With r2SCAN+rVV10, we obtain for C<sub>6</sub>H<sub>8</sub>CdClO<sub>3</sub>P (C2/c, monoclinic) a hole effective mass along b of 3.6 m_e and an effective hole mass along a direction tilted 2° from the c axis of 24 m_e.
Calculations on Cs<sub>3</sub>Ca<sub>2</sub>PaTe<sub>6</sub> (C2/m, monoclinic) with r2SCAN+rVV10 yield an effective mass of holes at 3° to the bc-plane normal of 1.9 m_e, a hole effective mass along b of 2.0 m_e and an effective hole mass along a direction tilted 3° from the c axis of 3.6 m_e.
Calculations on K<sub>2</sub>TiSnO<sub>4</sub> (Pmmn, orthorhombic) with r2SCAN yield a hole effective mass along b of 0.98 m_e, an effective mass of holes in the c direction of 1.6 m_e and a hole effective mass along [100] of 5.5 m_e.
With r2SCAN+U, we obtain for NiCr<sub>2</sub>PaO<sub>8</sub> (I-4m2, tetragonal) an effective mass of holes in the a–b plane of 5.2 m_e and an effective mass of holes in the c direction of 0.71 m_e.
Calculations on K<sub>3</sub>BeCl<sub>5</sub> (I4/mcm, tetragonal) with r2SCAN+rVV10 yield an effective mass of holes in the a–b plane of 3.0 m_e and an effective mass of holes in the c direction of 2.4 m_e.
With r2SCAN, we obtain for Na<sub>2</sub>HfGeSe<sub>4</sub> (P2/m, monoclinic) a hole effective mass at 6° from the a axis of 0.25 m_e, a hole effective mass along b of 1.1 m_e and an effective hole mass along a direction tilted 6° from the normal to the a–b plane of 4.7 m_e.
With r2SCAN, we obtain for Na<sub>2</sub>AgIrF<sub>8</sub> (P2/m, monoclinic) a hole effective mass along [100] of 30 m_e.
With r2SCAN+U, we obtain for MgCoF<sub>5</sub> (Immm, orthorhombic) a hole effective mass along [100] of 3.9 m_e and a hole effective mass along b of 7.4 m_e.
With r2SCAN+U, we obtain for ZnMn<sub>2</sub>GaO<sub>6</sub> (P1, triclinic) a hole effective mass at 19° from the normal to the ac plane of 0.62 m_e, a hole mass 10° off [1−10] of 1.3 m_e and a hole mass 20° off [10−1] of 4.1 m_e.
Calculations on AgTiO(PO<sub>4</sub>) (C2/c, monoclinic) with r2SCAN yield an effective hole mass along a direction tilted 9° from the c axis of 4.5 m_e, an effective mass of holes at 9° to the bc-plane normal of 7.4 m_e and a hole effective mass along b of 19 m_e.
With r2SCAN+rVV10, we obtain for CeCd<sub>3</sub>As<sub>3</sub> (Cmcm, orthorhombic) a hole effective mass along [100] of 26 m_e.
Calculations on CaMn<sub>3</sub>Cl<sub>8</sub> (R-3m, rhombohedral) with r2SCAN+U+rVV10 yield an effective mass of holes in the a–b plane of 2.9 m_e.
Calculations on Na<sub>2</sub>BaTiSe<sub>4</sub> (I-42m, tetragonal) with r2SCAN+rVV10 yield an effective mass of holes in the a–b plane of 1.0 m_e and an effective mass of holes in the c direction of 1.1 m_e.
With r2SCAN+rVV10, we obtain for C<sub>11</sub>H<sub>10</sub>BrNO<sub>2</sub> (P2<sub>1</sub>, monoclinic) a hole effective mass along [100] of 3.3 m_e, a hole effective mass along b of 8.5 m_e and an effective mass of holes in the c direction of 45 m_e.
With r2SCAN+rVV10, we obtain for CsRbCuBr4 (P21/m) a hole effective mass along b of 0.44 m_e and a m*<sub>h</sub> (∥ [101]) of 12 m_e.
With r2SCAN, we obtain for CuGaO<sub>2</sub> (Pna2<sub>1</sub>, orthorhombic) an effective mass of holes in the c direction of 11 m_e, a hole effective mass along b of 12 m_e and a hole effective mass along [100] of 34 m_e.
Calculations on ZnBeS<sub>2</sub> (R3m, rhombohedral) with r2SCAN yield an effective mass of holes in the a–b plane of 0.51 m_e and an effective mass of holes in the c direction of 2.1 m_e.
With r2SCAN+rVV10, we obtain for TbHoO<sub>2</sub>Br<sub>2</sub> (P4mm, tetragonal) an effective mass of holes in the a–b plane of 2.2 m_e and an effective mass of holes in the c direction of 1.2 m_e.
Calculations on YZnAsS (R-3m, rhombohedral) with r2SCAN yield an effective mass of holes in the a–b plane of 0.57 m_e and an effective mass of holes in the c direction of 0.37 m_e.
With r2SCAN, we obtain for Ag<sub>5</sub>CuF<sub>8</sub> (I-4, tetragonal) an effective mass of holes in the a–b plane of 3.0 m_e and an effective mass of holes in the c direction of 10 m_e.
Calculations on Sr<sub>2</sub>Sb<sub>2</sub>O<sub>2</sub>Te<sub>3</sub> (C2/m, monoclinic) with r2SCAN+rVV10 yield an effective mass of holes at 11° to the bc-plane normal of 0.14 m_e, a hole effective mass along b of 0.26 m_e and an effective hole mass along a direction tilted 11° from the c axis of 0.86 m_e.
Calculations on Sr9H14O2 (P-3) with r2SCAN yield an effective mass of holes in the a–b plane of 2.7 m_e and an effective mass of holes in the c direction of 3.3 m_e.
With r2SCAN+U, we obtain for Sr2HoMoO6 (P21/c, No. 14) an effective hole mass along a direction tilted 16° from the normal to the a–b plane of 2.9 m_e, a hole effective mass along b of 6.6 m_e and a hole effective mass at 16° from the a axis of 8.4 m_e.
Calculations on Ra3CaPb2O6 (P-3m1) with r2SCAN yield an effective mass of holes in the a–b plane of 2.1 m_e and an effective mass of holes in the c direction of 3.5 m_e.
Calculations on NaMgBr<sub>3</sub> (P-6c2, hexagonal) with r2SCAN+rVV10 yield an effective mass of holes in the a–b plane of 2.6 m_e and an effective mass of holes in the c direction of 3.6 m_e.
With r2SCAN, we obtain for KCu(SO<sub>4</sub>)<sub>2</sub> (C2/m, monoclinic) a hole effective mass along b of 1.0 m_e.
With r2SCAN+rVV10, we obtain for C6H12O2N2 (P-1) a hole mass 15° off [101] of 3.2 m_e, a hole mass 7° off [10−1] of 5.9 m_e and a hole effective mass at 6° from the normal to the ac plane of 12 m_e.
With r2SCAN, we obtain for Na2LaInF8 (Pmmm) a hole effective mass along b of 1.9 m_e, a hole effective mass along [100] of 7.2 m_e and an effective mass of holes in the c direction of 18 m_e.
With r2SCAN, we obtain for NaBa<sub>2</sub>AgO<sub>4</sub> (P4/mmm, tetragonal) an effective mass of holes in the a–b plane of 2.1 m_e and an effective mass of holes in the c direction of 1.6 m_e.
Calculations on Ni<sub>3</sub>TeO<sub>6</sub> (R3, rhombohedral) with r2SCAN+U yield an effective mass of holes in the a–b plane of 5.0 m_e and an effective mass of holes in the c direction of 15 m_e.
With r2SCAN, we obtain for LiCuNpS<sub>3</sub> (Cmcm, orthorhombic) a hole effective mass along [100] of 2.5 m_e, a hole effective mass along b of 7.8 m_e and an effective mass of holes in the c direction of 9.6 m_e.
Calculations on In<sub>2</sub>Te<sub>5</sub>(II) (C2/c, monoclinic) with r2SCAN+rVV10 yield a hole effective mass along b of 0.32 m_e, a hole mass 3° off [10−1] of 1.0 m_e and an effective mass of holes at 23° to the bc-plane normal of 1.2 m_e.